Simulation summary

We ran r²SCAN on SrAgInP₂ in #156 and found that its magnetic moment is 0.00 Bohr magnetons per atom. We ran r²SCAN on AgNO₃ in #160 and found that its r2SCAN band gap without spin-orbit coupling is 2.08 eV.